Calculations on C<sub>6</sub>H<sub>6</sub>AsBrO<sub>3</sub> (space group No. 14) with r2SCAN+rVV10 yield a V<sub>zz</sub> at the As nucleus of -10.7 ×10²¹ V/m², an As-site field-gradient asymmetry parameter of 0.62, a magnitude of the As quadrupole coupling constant of 80.8 MHz, a highest-frequency As NQR line of 42.9 MHz, a V<sub>zz</sub> at the Br nucleus of 73.9 ×10²¹ V/m² and a Br-site field-gradient asymmetry parameter of 0.12. Calculations on Ge2 Zr3 (space group No. 127) with r2SCAN yield a V<sub>zz</sub> at the Ge nucleus of 7.12 ×10²¹ V/m², a Ge-site field-gradient asymmetry parameter of 0.37, a magnitude of the Ge quadrupole coupling constant of 33.7 MHz and a highest-frequency Ge NQR line of 5.56 MHz. With r2SCAN, we obtain for Al1 Au6 Ba2 Bi1 (space group No. 166) a V<sub>zz</sub> at the Bi nucleus of 45.6 ×10²¹ V/m², a Bi-site field-gradient asymmetry parameter of 0.00, a magnitude of the Bi quadrupole coupling constant of 465 MHz and a highest-frequency Bi NQR line of 77.5 MHz. Calculations on Yb2MgOsO6 (space group R-3) with r2SCAN yield a V<sub>zz</sub> at the Mg nucleus of 0.68 ×10²¹ V/m², a Mg-site field-gradient asymmetry parameter of 0.05, a magnitude of the Mg quadrupole coupling constant of 3.27 MHz, a highest-frequency Mg NQR line of 0.981 MHz, a V<sub>zz</sub> at the O nucleus of 5.35 ×10²¹ V/m² and an O-site field-gradient asymmetry parameter of 0.42. Calculations on Al2 Fe1 Ir2 Ni1 Zr2 (space group No. 115) with r2SCAN yield a V<sub>zz</sub> at the Al nucleus of 0.25 ×10²¹ V/m², an Al-site field-gradient asymmetry parameter of 0.87, a magnitude of the Al quadrupole coupling constant of 0.886 MHz and a highest-frequency Al NQR line of 0.239 MHz. Calculations on Zr<sub>2</sub>Si (dizirconium silicide) (space group No. 62) with r2SCAN yield a V<sub>zz</sub> at the Si nucleus of -1.88 ×10²¹ V/m² and a Si-site field-gradient asymmetry parameter of 0.47. With r2SCAN, we obtain for Ir3 Si1 Zr2 (space group No. 166) a V<sub>zz</sub> at the Zr nucleus of 2.72 ×10²¹ V/m², a Zr-site field-gradient asymmetry parameter of 0.00, a magnitude of the Zr quadrupole coupling constant of 11.6 MHz, a highest-frequency Zr NQR line of 3.47 MHz, a V<sub>zz</sub> at the Si nucleus of -2.02 ×10²¹ V/m² and a Si-site field-gradient asymmetry parameter of 0.00. Calculations on Cd5 Cl12 Mg1 (space group No. 12) with r2SCAN+rVV10 yield a V<sub>zz</sub> at the Mg nucleus of 0.24 ×10²¹ V/m², a Mg-site field-gradient asymmetry parameter of 0.00, a magnitude of the Mg quadrupole coupling constant of 1.15 MHz and a highest-frequency Mg NQR line of 0.345 MHz.